Computed values

Ba4Al3Si [Pmm2] by r²SCAN => elastic constant (C11) 60.9 GPa, elastic constant (C12) 15.1 GPa, elastic constant (C13) 11.3 GPa, elastic constant (C22) 46.2 GPa, elastic constant (C23) 19.4 GPa, elastic constant (C33) 32.5 GPa
La2NiGaO6 [C2/m] by r2SCAN+U => elastic constant (C44) 60.9 GPa, elastic constant (C55) 85.5 GPa, elastic constant (C66) 33.6 GPa, elastic constant (C15) -28.5 GPa, elastic constant (C25) -3.1 GPa, elastic constant (C35) -12.2 GPa
FeSb4O12 [P1] by r2SCAN+U => elastic constant (C45) -4.8 GPa, elastic constant (C46) -2.9 GPa, elastic constant (C56) 3.8 GPa
CaAu2Sn [P6_3/mmc] by r²SCAN => elastic constant (C11) 115 GPa, elastic constant (C12) 69.9 GPa, elastic constant (C13) 53.5 GPa, elastic constant (C33) 93.1 GPa, elastic constant (C44) 30.2 GPa
Sc4RhPt3 [P4/mmm] by r²SCAN => elastic constant (C11) 216 GPa, elastic constant (C12) 102 GPa, elastic constant (C13) 133 GPa, elastic constant (C33) 186 GPa, elastic constant (C44) 56.2 GPa, elastic constant (C66) 22.5 GPa
Sc3MgNi4 [R-3m] by r²SCAN => elastic constant (C11) 180 GPa, elastic constant (C12) 79.0 GPa, elastic constant (C13) 74.5 GPa, elastic constant (C33) 184 GPa, elastic constant (C44) 41.8 GPa, elastic constant (C14) -7.2 GPa
Ti3O5F [P-1] by r2SCAN+U => elastic constant (C11) 292 GPa, elastic constant (C12) 163 GPa, elastic constant (C13) 112 GPa, elastic constant (C22) 327 GPa, elastic constant (C23) 109 GPa, elastic constant (C33) 307 GPa
SrWO2N [P1] by r²SCAN => elastic constant (C11) 352 GPa, elastic constant (C12) 113 GPa, elastic constant (C13) 144 GPa, elastic constant (C22) 380 GPa, elastic constant (C23) 124 GPa, elastic constant (C33) 344 GPa
beta-Dy2B4O9 by r²SCAN => elastic constant (C44) 105 GPa, elastic constant (C55) 90.4 GPa, elastic constant (C66) 97.1 GPa, elastic constant (C14) -28.2 GPa, elastic constant (C15) -21.1 GPa, elastic constant (C16) 14.6 GPa
SrAuZn2Al [Imm2] by r²SCAN => elastic constant (C11) 99.6 GPa, elastic constant (C12) 35.6 GPa, elastic constant (C13) 64.3 GPa, elastic constant (C22) 103 GPa, elastic constant (C23) 54.9 GPa, elastic constant (C33) 96.1 GPa
Ba3LaScS6 [R-3c] by r2SCAN+rVV10 => elastic constant (C11) 88.9 GPa, elastic constant (C12) 33.2 GPa, elastic constant (C13) 29.8 GPa, elastic constant (C33) 129 GPa, elastic constant (C44) 33.8 GPa, elastic constant (C14) 2.9 GPa
Y4PtGa3 [Pmm2] by r²SCAN => elastic constant (C44) 47.1 GPa, elastic constant (C55) 30.3 GPa, elastic constant (C66) 66.8 GPa
Cd2OS [Cm] by r²SCAN => elastic constant (C11) 113 GPa, elastic constant (C12) 54.5 GPa, elastic constant (C13) 58.5 GPa, elastic constant (C22) 107 GPa, elastic constant (C23) 57.5 GPa, elastic constant (C33) 78.4 GPa
SrHfSi2O7 [C2] by r²SCAN => elastic constant (C11) 297 GPa, elastic constant (C12) 87.5 GPa, elastic constant (C13) 106 GPa, elastic constant (C22) 196 GPa, elastic constant (C23) 123 GPa, elastic constant (C33) 222 GPa
C16H10FNOS [P-1] by r2SCAN+rVV10 => elastic constant (C11) 16.9 GPa, elastic constant (C12) 8.3 GPa, elastic constant (C13) 10.7 GPa, elastic constant (C22) 16.2 GPa, elastic constant (C23) 10.6 GPa, elastic constant (C33) 23.8 GPa
Sr3CoN3 [P6_3/m] by r²SCAN => elastic constant (C11) 102 GPa, elastic constant (C12) 26.7 GPa, elastic constant (C13) 42.6 GPa, elastic constant (C33) 148 GPa, elastic constant (C44) 33.9 GPa
BaAu2Bi4 [P42/mnm] by r2SCAN+rVV10 => elastic constant (C11) 72.5 GPa, elastic constant (C12) 55.3 GPa, elastic constant (C13) 48.6 GPa, elastic constant (C33) 79.7 GPa, elastic constant (C44) 20.5 GPa, elastic constant (C66) 11.5 GPa
α-silver vanadium trioxide by r²SCAN => elastic constant (C44) 8.0 GPa, elastic constant (C55) 11.8 GPa, elastic constant (C66) 11.7 GPa, elastic constant (C15) 4.8 GPa, elastic constant (C25) 4.1 GPa, elastic constant (C35) 10.1 GPa
lutetium hafnate (Lu2Hf2O7) [C2/m] by r²SCAN => elastic constant (C11) 295 GPa, elastic constant (C12) 105 GPa, elastic constant (C13) 103 GPa, elastic constant (C22) 133 GPa, elastic constant (C23) 80.9 GPa, elastic constant (C33) 182 GPa
Ba3Pt4Sb4 [Immm] by r2SCAN+rVV10 => elastic constant (C44) 36.7 GPa, elastic constant (C55) 15.2 GPa, elastic constant (C66) 28.1 GPa
Nb5Cr [Cmmm] by r²SCAN => elastic constant (C44) 36.0 GPa, elastic constant (C55) 45.9 GPa, elastic constant (C66) 67.0 GPa
LiCaAlN2 [P2_1/c] by r²SCAN => elastic constant (C44) 103 GPa, elastic constant (C55) 100 GPa, elastic constant (C66) 108 GPa, elastic constant (C15) 10.0 GPa, elastic constant (C25) 17.2 GPa, elastic constant (C35) -12.3 GPa
In2HfO5 [Pnma] by r²SCAN => elastic constant (C11) 227 GPa, elastic constant (C12) 140 GPa, elastic constant (C13) 96.2 GPa, elastic constant (C22) 244 GPa, elastic constant (C23) 121 GPa, elastic constant (C33) 266 GPa
LuCoSn [Pnma] by r²SCAN => elastic constant (C44) 53.4 GPa, elastic constant (C55) 58.5 GPa, elastic constant (C66) 54.6 GPa